Computed values

According to r²SCAN, AuPd [Pm$\bar{3}$m, No. 221] has an average Bader volume of Pd of 15.0 Å^3 and an average Bader volume of Au of 17.5 Å^3.

According to r²SCAN, Mn3B [Cmcm] has a first-neighbor distance r(Mn–B) of 2.15 Å.

According to PBEsol, AgLuZn$_{2}$ [R$\bar{3}$m, No. 166] (in the LaAgZn$_{2}$ lattice) has a basal-plane resistivity scaling figure of merit (ρ$_{0λ}$) of 8.759 10⁻¹⁶ Ω m² and a ρ$_{0λ}$ along c of 13.42 10⁻¹⁶ Ω m².

At the r²SCAN level, Au$_{4}$Cu$_{3}$Pt [C2/m, No. 12] shows a density of states at the Fermi level of 0.30 per eV per atom.

According to r2SCAN+rVV10, amorphous Si64Mg36 oxynitride with 29% N (remark: a learned potential made the glass) has a material density of 2.82 g cm⁻³.

According to r²SCAN, RbInGeCl6 [P-1] has a D$_{calc}$ of 3.05 g cm⁻³, a signed distance to the hull of all other phases (positive above) of 13 meV atom⁻¹ and an E$_{coh}$ of 3.09 eV per atom.

According to r2SCAN+U, NdO$_{3}$V [P$\bar{1}$, No. 2] (remark: 4f levels left out) has a formation energy relative to the convex hull of 0.0 meV atom⁻¹, a D$_{calc}$ of 6.79 g cm⁻³ and a net magnetic moment excluding 4f moments of 0.00 μB per formula unit. Experiment gives NdO3V (perovskite, Pnma) a density of 6.868 g/cm³ (from unit-cell volume).

At the PBEsol level, CoLi$_{4}$ [I4/m, No. 87] shows a lowest zone-center optical phonon frequency (negative if imaginary) of 163.2 1/cm.

According to r²SCAN, B$_{2}$CaLaPt$_{8}$ [P6/mmm, No. 191] has an abs(C$_{Q}$) for La of 80.3 MHz, a position of the highest-frequency peak in the lanthanum NQR spectrum of 17.2 MHz and a boron electric field gradient (EFG) asymmetry parameter of 0.00.

According to r2SCAN+rVV10, LaScSe3 [Pnma] has a mean atoms-in-molecules (AIM) charge on La of 1.86 e, a mean atoms-in-molecules (AIM) charge on Sc of 1.79 e and a mean atoms-in-molecules (AIM) charge on Se of -1.22 e.

According to r²SCAN, Mg8Sn [I4/mmm] has an elastic constant C$_{11}$ of 72.4 GPa, an elastic constant C$_{12}$ of 26.1 GPa, an elastic constant C$_{13}$ of 28.2 GPa, an elastic constant C$_{33}$ of 71.5 GPa, an elastic constant C$_{44}$ of 24.0 GPa and an elastic constant C$_{66}$ of 16.8 GPa.

At the PET-OMat-S (machine-learned potential) level, Hf2Pb [I4/mmm] shows a volume per atom of 22.8 Å^3/atom.

According to LDA, Mg$_{3}$NiO$_{4}$ [Pm$\bar{3}$m, No. 221] has a magnetic moment per atom of 0.00 μB per atom.

According to r2SCAN+rVV10, Na3ScCr2Te6 [C2/m] has a calculated minimum vertical gap between the valence and conduction bands of 0.73 eV and a bandgap calculated with spin–orbit coupling (SOC) of 0.32 eV.

At the r²SCAN level, LaCuAl3 [I4mm] shows a ρ (I ∥ a) at 300 K of 13 uOhm cm and a c-axis resistivity at 300 K of 20 uOhm cm.

According to PBEsol, Ca$_{2}$SeTe [P$\bar{6}$m2, No. 187] has a lowest zone-center optical phonon frequency (negative if imaginary) of 66.18 1/cm, a direction-averaged optical dielectric constant of 4.824, a mean long-wavelength refractive index of 2.196 and a birefringence Δn (n$_{e}$ − n$_{o}$) of 0.239.

At the r2SCAN+U level, H$_{2}$O$_{10}$P$_{3}$V [P2$_{1}$/c, No. 14] shows a depth of the opposite-spin VBM below the overall VBM of 2.17 eV and a spin splitting between the conduction band edges of 1.28 eV.

According to r²SCAN, P$_{10}$Zn$_{7}$ [Fdd2, No. 43] (T = 300 K) has a phonon frequency below which 50% of the heat is carried for a grain size of 100 nm of 38 1/cm and a phonon frequency below which 90% of the heat is carried for a grain size of 100 nm of 158 1/cm.

At the r²SCAN level, Mg$_{2}$Pt$_{9}$Zn [P4/mmm, No. 123] shows a volume per atom of 15.0 Å^3/atom.

According to r²SCAN, Ni$_{5}$Pt$_{7}$ [C2/m, No. 12] has a first-neighbor distance r(Ni–Pt) of 2.55 Å.

At the HSE06 level, Ca$_{2}$Ge(PO$_{4}$)$_{2}$·2H$_{2}$O [P$\bar{1}$, No. 2] shows a calculated energy gap of 5.19 eV.

At the r²SCAN level, AsC$_{2}$SnTa$_{4}$ [P$\bar{6}$m2, No. 187] shows an unscreened free-carrier plasma energy ħω_p of 4.95 eV, a minimum unscreened ħω_p over polarizations of 3.72 eV, a lowest bulk plasmon energy of 21.34 eV, a −ε$_{1}$/ε$_{2}$ at 633 nm of 0.01, a solar absorptance α$_{s}$ (opaque) of 41 % and a daylight transmittance of a 10 nm film of 24 %.

At the SevenNet-l3i5 (machine-learned potential) level, Hf$_{2}$N$_{6}$TaTi$_{3}$ [R32, No. 155] shows a C$_{44}$ of 100.5 GPa, a Poisson's ratio from the Hill-averaged bulk and shear moduli of 0.312, a longitudinal acoustic velocity (polycrystalline average) of 6.836 km/s, a transverse acoustic velocity v$_{T}$ in polycrystalline form of 3.572 km/s and a Debye characteristic temperature from elastic data of 543.7 K.

According to r2SCAN+SOC, BaFeP [P4/nmm] has a MCA constant of 0.34 MJ/m³ and an E$_{MAE}$ of 0.16 meV per magnetic atom.